Computed values

At the hybrid DFT (HSE06) level, Ca2Sc3GaB4O14 (R3) (remark: doubtful: it includes the strain energy of another functional's geometry) shows a formation energy of -2.98 eV atom⁻¹.
At the DFT (r2SCAN) level, MgAuZn (P63/mmc) shows an interband imaginary permittivity ε″ at 0.5 eV of 70, an interband imaginary permittivity ε″ at 0.75 eV of 69, an interband imaginary permittivity ε″ at 1 eV of 34, an interband imaginary permittivity ε″ at 1.25 eV of 23, an interband imaginary permittivity ε″ at 1.5 eV of 15 and an interband imaginary permittivity ε″ at 2 eV of 8.7.
At the r²SCAN+rVV10 level, Mn2SnS6 (C2/m) (at 600 K) shows a lattice thermal conductivity κL of 6.6 W/(m K), an isotopically pure κph of 6.6 W/(m K), a κL at 100 nm grain size of 4.5 W/(m K), a thermal diffusivity due to phonons of 3.2 mm²/s, a CV of 2.02 MJ/(m³ K) and a heat-capacity-weighted anharmonic linewidth (% of frequency) of 1.9.
According to DFT (r2SCAN), Y4GaSi3 (Pmm2) (remark: metallic, and in good metals electrons carry most of the heat) has a B/G of 1.35, a longitudinal sound velocity of 6.04 km s⁻¹, a transverse speed of sound of 3.69 km s⁻¹, a vm of 4.07 km s⁻¹, a Debye characteristic temperature of 431 K and a minimum lattice thermal conductivity κ_min of 0.94 W/(m K).
At the DFT (r2SCAN) level, Ti3W (Fm-3m) (remark: metallic, and in good metals electrons carry most of the heat) shows a B/G of 10.8, a longitudinal sound velocity of 4.57 km s⁻¹, a transverse speed of sound of 1.31 km s⁻¹, a vm of 1.49 km s⁻¹, a Debye characteristic temperature of 175 K and a minimum lattice thermal conductivity κ_min of 0.62 W/(m K).
At the DFT-PBEsol level, Ga2Al4P3Sb3 (P-4m2) shows an incompressibility of 67 GPa.
At the optB88-vdW level, germanium selenide (P6_3/mmc) (-1.2% biaxial strain in the (10-10) plane) shows an average DOS within approximately ±0.2 eV of the Fermi level of 0.171 states/eV per atom and a mean magnitude of the group velocity on the Fermi surface of 3.979 10⁵ m/s.
At the DFT (r2SCAN) level, Ta2Ga5 (P4/mbm) shows a mean Ta Bader volume of 15.7 Å^3 and a mean Ga Bader volume of 17.4 Å^3.
At the DFT (r2SCAN) level, K3Rb5Pd4S4Se4 (P1) shows a D_calc of 4.316 g/cm3, an average nearest-neighbor distance of 2.791 Å, an a-axis length of 8.298 Å, a lattice parameter b of 8.304 Å, a unit cell dimension c of 8.337 Å and a mean bond length at the Rb site for 11-fold coordination of 3.536 Å.
According to r²SCAN+rVV10, C9H12N2O2S (P21) has a C44 of 8.8 GPa, a C55 of 6.2 GPa, a C66 of 6.6 GPa, a C15 of 2.5 GPa, a C25 of -1.1 GPa and a C35 of 4.1 GPa.
According to DFT (r2SCAN), Sc3AuAl2 (P4/mmm) has a formation energy of -0.59 eV atom⁻¹.
According to Boltzmann equation in PET-MAD, on a structure that the potential relaxed and DFT didn't, indium tellurate (P4_2/mnm) (temperature: 300) has a κC/(κP + κC) at 300 K (phonon BTE, ML potential) of 2.23 %, a MLIP-BTE ratio of four-phonon to total scattering for heat-conducting modes at T = 300 K of 6.7 %, a phonon mean-free-path at a normalised accumulated thermal conductivity of 0.5 at 300 K (Peierls–Boltzmann equation, ML interatomic potential) of 47.2 nm, a BTE-calculated a-axis lattice thermal conductivity κL at T = 300 K using a machine learning potential (MLP) of 18.09 W/(m K), a b-axis lattice thermal conductivity at 300 K (machine-learned interatomic potential, phonon BTE) of 18.09 W/(m K) and a lattice thermal conductivity along the c axis at 300 K (BTE, MLIP) of 13.78 W/(m K).
According to DFT (r2SCAN), La2Pd3ZnAl4 (P-4m2) (remark: metallic, and in good metals electrons carry most of the heat) has a B/G of 4.77, a longitudinal sound velocity of 4.38 km s⁻¹, a transverse speed of sound of 1.77 km s⁻¹, a vm of 2.01 km s⁻¹, a Debye characteristic temperature of 221 K and a minimum lattice thermal conductivity κ_min of 0.60 W/(m K).
According to hybrid DFT (HSE06), the W-O pair (W_Hf–O_i) in monoclinic hafnium oxide (P2_1/c) has a total magnetization for charge state q = 0 of 0 μ_B and a total magnetization for charge state q = -1 of 1 μ_B.
At the DFT (r2SCAN) level, BaBe13 (Fm-3c) shows a Ba-site Vzz of 0.00 ×10²¹ V/m².
At the r²SCAN+rVV10 level, Fm-3m CaO(100) on I41/a HfGeO4(001) shows an interface separation energy of 1.16 J/m2, a d_min (film–substrate) of 2.31 Å and a dipole potential step across the interface of -2.49 eV.